Simulation summary

[HSE06] brannerite-type CuV2O6 [C2/m], (010) surface, ending in CuV2O6 over CuV2O6, from the bulk band edges: valence band maximum below the vacuum level = 8.2 eV
[r²SCAN] AgInO(SO₄) [C2/c, no. 15], (100) facet, O termination above O and AgInOS, from the bulk band edges: valence band maximum below the vacuum level = 6.3 eV
[r2SCAN+rVV10] AgAlTeS(011) surface [I2₁2₁2₁, no. 24], Ag termination above Te, from the bulk band edges: valence band maximum below the vacuum level = 5.4 eV
[r2SCAN+U] calcium molybdenum oxide Ca₃Mo₂O₇ [Cc, no. 9], (100) facet, O termination above Ca, from the bulk band edges: valence band maximum below the vacuum level = 3.1 eV
[r²SCAN] HfSSe [C2/c, no. 15], freestanding sheet, thickness of 2 layers: valence band maximum below the vacuum level = 6.2 eV
[r²SCAN] NbSbO₅(110) surface [C2/c, no. 15]: valence band maximum below the vacuum level = 9.3 eV
[r²SCAN] Ba-Sn compound Ba₃Sn₂ [P4₃2₁2, no. 96], (105) facet, BaSn termination above Ba₂Sn, from the bulk band edges: valence band maximum below the vacuum level = 3.0 eV
[r²SCAN] Ge₃Si₁₃(12̄3) surface [P1, no. 1], Ge₂Si₆ termination above GeSi₇, from the bulk band edges: valence band maximum below the vacuum level = 5.0 eV